We ran DFT (r2SCAN) on Ti6AuGa5 (Immm) and found that its total DOS at the Fermi energy calculated with SOC is 0.46 per eV per atom.
We ran DFT (r2SCAN) on CoNbPtV (Pmmm) and found that its total DOS at the Fermi energy calculated with SOC is 0.63 per eV per atom and its cohesive energy Ec including the spin-orbit interaction is 5.54 eV per atom.
We ran DFT (r2SCAN) on Au3CuLa3 (Imm2) and found that its total DOS at the Fermi energy calculated with SOC is 0.75 per eV per atom.
We ran DFT (r2SCAN) on Ba2InO6Te (Fm-3m) and found that its total DOS at the Fermi energy calculated with SOC is 0.10 per eV per atom.
When Ni3Sn5Sr2 (Ibam) is calculated with DFT (r2SCAN), the total DOS at the Fermi energy calculated with SOC is 0.43 per eV per atom.
We ran r²SCAN+rVV10 on AgBiIn (Immm) and found that its total DOS at the Fermi energy calculated with SOC is 0.41 per eV per atom.
We ran DFT (r2SCAN) on V3WZr2 (R-3m) and found that its total DOS at the Fermi energy calculated with SOC is 1.31 per eV per atom and its cohesive energy Ec including the spin-orbit interaction is 5.45 eV per atom.
When AuCa3Pt8 (R3m) is calculated with DFT (r2SCAN), the total DOS at the Fermi energy calculated with SOC is 0.64 per eV per atom.
We ran r²SCAN+rVV10 on ordered In0.5Ga0.5Bi (I-42d) and found that its total DOS at the Fermi energy calculated with SOC is 0.09 per eV per atom.
When CoPdSb4 (P2/m) is calculated with DFT (r2SCAN), the total DOS at the Fermi energy calculated with SOC is 0.25 per eV per atom.
When RhRu2Ta (P4/mmm) is calculated with DFT (r2SCAN), the total DOS at the Fermi energy calculated with SOC is 0.93 per eV per atom and the cohesive energy Ec including the spin-orbit interaction is 6.60 eV per atom.
We ran DFT (r2SCAN) on MgScSn (P4/nmm) and found that its total DOS at the Fermi energy calculated with SOC is 0.51 per eV per atom.
We ran DFT (r2SCAN) on Y2Ni15Ir2 (R-3m) and found that its total DOS at the Fermi energy calculated with SOC is 0.98 per eV per atom and its cohesive energy Ec including the spin-orbit interaction is 4.89 eV per atom.
We ran DFT (r2SCAN) on ordered Ta1.5Nb0.5W (P4/mmm) and found that its total DOS at the Fermi energy calculated with SOC is 0.94 per eV per atom and its cohesive energy Ec including the spin-orbit interaction is 7.41 eV per atom.
We ran DFT (r2SCAN) on Ba2In6Pt (P-3m1) and found that its total DOS at the Fermi energy calculated with SOC is 0.58 per eV per atom.
When indium bismuthide (InBi) (Fm-3m) is calculated with r²SCAN+rVV10, the total DOS at the Fermi energy calculated with SOC is 0.46 per eV per atom.